Calculated properties

* N1 W1 Zr1 (space group P3m1, trigonal): r²SCAN (remark: without LO-TO splitting) highest phonon wavenumber at q = 0 (without LO–TO splitting) 548 cm^-1